Calculated properties

PBEsol+D4+SOC predicts that tetragonal Ca2SeF2 [I4/mmm] has a lowest zone-center optical phonon frequency (negative if imaginary) of 99.92 cm⁻¹.
r2SCAN + SOC gives conduction electrons in monoclinic Zr4CaO9 [C2/m] a Seebeck coefficient S at T = 300 K and doping concentration 1e+18 cm⁻³ of -540 uV/K, a Seebeck coefficient S at T = 300 K and doping concentration 1e+19 cm⁻³ of -341 uV/K, a Seebeck coefficient S at T = 300 K and doping concentration 1e+20 cm⁻³ of -147 uV/K and a Seebeck coefficient S at T = 300 K and doping concentration 1e+21 cm⁻³ of -22 uV/K.
r2SCAN gives alpha-AgSbS2 [C2/c] an rms atomic displacement of silver per Cartesian direction at 0 K of 0.058 Å, an rms atomic displacement of antimony per Cartesian direction at 0 K of 0.045 Å and an rms atomic displacement of sulfur per Cartesian direction at 0 K of 0.058 Å.
r2SCAN gives cubic PdNi3O [Pm-3m] a DOS at the Fermi level of 0.73 per eV per atom.
HSE06 gives Zr4AuAlN2 [P-6m2] a D(E) averaged from about 0.2 eV below to about 0.2 eV above EF of 0.332 states/eV per atom.
r2SCAN+U+rVV10 predicts that triclinic V6O5F19 [P1] has a stiffness matrix element C45 of -0.7 GPa, a stiffness matrix element C46 of 0.3 GPa and a stiffness matrix element C56 of -0.2 GPa.
HSE06 predicts that rhombohedral SmNd3Rb4Se8 [R-3m] (remark: 4f levels left out) has a computed energy gap of 2.64 eV.
r2SCAN gives tetragonal GaZnCu4TiSc [P4/mmm] a shear modulus of 51.8 GPa, a Young's modulus of elasticity of 137 GPa, a ν of 0.32, a theoretical density of 7.28 g/cm3, a bulk modulus of 131 GPa and a universal anisotropy index (5G_V/GR + KV/KR − 6) of 2.0.
r2SCAN + SOC gives tetragonal CuFeZr2 [P4/mmm] a m_orb(Fe) for M ∥ c of 0.038 Bohr magnetons.
r2SCAN+rVV10 gives triclinic C7H7Cl2NO2S [P-1] an effective mass of holes at 13° to the b-axis of 2.4 m_e, a m* of holes at 15° from the normal to (100) of 3.2 m_e and a hole effective mass at 9 degrees from the crystallographic c direction of 11 m_e.
r2SCAN+SOC predicts that hexagonal Ir3PuB2 [P6/mmm] (+2.4% biaxial strain in the (0001) plane, other dimensions held) has a D(E) averaged from about 0.2 eV below to about 0.2 eV above EF of 0.577 states/eV per atom, a max. atomic spin moment ms of 5.168 Bohr magnetons and a maximum absolute local orbital moment of 1.630 Bohr magnetons.
r2SCAN gives the (10-10) surface of Rb2SnSi3O9 [P63/m] a surface ionization potential (IP) of 6.28 eV.
r2SCAN+U predicts that MgMnGe2O6 [C2/c] has a square root of the a-axis mean-square displacement of Ge at 298 K of 0.062 Å, a b-axis RMS displacement of Ge at 298 K of 0.068 Å, a Ge c-axis RMS displacement at 298 K of 0.065 Å, a square root of the a-axis mean-square displacement of O at 298 K of 0.081 Å, a b-axis RMS displacement of O at 298 K of 0.082 Å and an O c-axis RMS displacement at 298 K of 0.078 Å.
HSE06 gives the (100) surface of AgPd(SO4)2 [C2/m] (ending in O over O and S, from the bulk band edges) a surface ionization potential (IP) of 8.73 eV.
PBEsol + SOC predicts that tetragonal HgPd5As [P4/mmm] has an energy below which phonons contribute half of the electrical resistivity at 77 K of 12 meV.
r2SCAN predicts that monoclinic V2Nb3Al10Li5N20 [P21] has a computed minimum direct energy gap of 2.08 eV.
r2SCAN gives Cs2CaPu3O12 [P-1] an electron band mass of 5.80 m_e.
r2SCAN predicts that orthorhombic Ga4Zn3Ag4 [Pmmm] has a 400–700 nm absorption cross section per volume of a sphere in water in the small-particle limit of 9.2 μm²/μm³ and a 700–1350 nm absorption cross section per volume of a sphere in water in the small-particle limit of 1.8 μm²/μm³.
r2SCAN predicts that tetragonal AgSrSeF [P4/nmm] (at 300 K) has an ω at 50% κph accumulation of 77 cm⁻¹ and an ω at 90% κph accumulation of 262 cm⁻¹.
r2SCAN+rVV10 predicts that AgMg(110)/MoSi-terminated Mo3Si(001) has an interfacial work of separation of 2.56 J/m^2, a work of adhesion Wad (at most 2γ_metal) of 2.18 J/m^2, a θc of 0 degrees and a film–substrate separation of 2.36 Å.
RPA+ on r2SCAN's orbitals predicts that interstitial F (F_i) diffusion in ordered zinc-blende In0.5Ga0.5As (q = -1) (remark: The lowest form's or the saddle's largest moves, in the smaller cell and then in HSE06, add up to over 0.8 Å, so HSE06's value is less sure; not checked against measurements) has a barrier height for (0 0 1) in-plane migration of 0.69 eV.
r2SCAN + SOC gives holes in the valence band of tetragonal AuCu2SbS4 [I-42m] (remark: The undoped crystal's own electrons and holes change the coefficient by 10 μV/K or more up to 10²⁰ per cm³ at 300 K, up to 10²⁰ at 600 K and up to 10²¹ at 900 K, and the second set's often at heavier doping and lower temperature too. Those values hang on the overlap, and on giving electrons and holes the same relaxation time. r2SCAN can close a real gap. HSE06 gives these bands a gap of 0.34 eV) a maximum PF/τ at 300 K of 13 ×10¹⁰ W/(m K² s), a maximum PF/τ at 600 K of 40 ×10¹⁰ W/(m K² s) and a maximum PF/τ at 900 K of 56 ×10¹⁰ W/(m K² s).
HSE06 gives the complex formed by an Y substitutional on Zr and a Mg substitutional on Hf in ordered Hf0.5Zr0.5O2 [Pc] (an ordered alloy) (remark: the host may rearrange around Mg_Hf–Y_Zr(+1); shallow levels aren't counted) an upper limit of the stable charge-state range of 1 e.
r2SCAN+rVV10 with HSE06 band edges gives Cmc21 BaZnF4(010) on P4mm BaTiO3(110) a valence band discontinuity ΔEv (positive if higher in BaZnF4) of -2.53 eV and a conduction band discontinuity ΔEc (positive if higher in BaZnF4) of 1.35 eV.
vdW-DF2 gives rhombohedral In2Bi2S [R-3m] a computed energy gap of 0.00 eV.
r2SCAN predicts that orthorhombic CoMgLa [Cmcm] has a maximum on-site magnetic moment of 1.57 Bohr magnetons, a magnetization of 0.00 T, an abs((N_↑ − N_↓)/(N_↑ + N_↓)) at EF of 0.00 % and an E(lowest non-FM order) − E(FM) of -37 meV per magnetic atom.
PBEsol predicts that orthorhombic GaTi3B4 [Pmmm] has a lowest zone-center optical phonon frequency (negative if imaginary) of 179.3 cm⁻¹, an e-ph coupling constant of 0.241 and a mean free path of electrons at 300 K of 8.938 nm.
r2SCAN predicts that rhombohedral Al3BeZr2 [R-3m] has a shear modulus of 108 GPa and a Young's modulus of elasticity of 250 GPa.
r2SCAN+rVV10 gives hexagonal AgLaSb [P63/mmc] a Drude plasma frequency of 0.94 eV, a vF,rms of 3.24 ×10⁵ m/s, a figure of merit ρ0λ of 196 ×10⁻¹⁶ Ω m², a ħω_p,min of 0.90 eV, a highest plasma frequency ωp in any direction of 0.96 eV and a resistivity × MFP along the best axis of 195 ×10⁻¹⁶ Ω m².
r2SCAN+rVV10 predicts that tetragonal ordered SnTe0.8S0.2 [I4/mmm] has a L* of 87, a CIELAB red-green coordinate a* of 1, a CIELAB b* (+ yellow, − blue) of 2 and a chroma C* of 2.
r2SCAN gives trigonal Ga2Ni3Fe [P-3m1] a B0 of 182 GPa.
r2SCAN+U predicts that rhombohedral SnMnBi2O6 [R3] has an electron effective mass in the ab plane of 1.2 m_e and a c-axis electron effective mass of 0.70 m_e.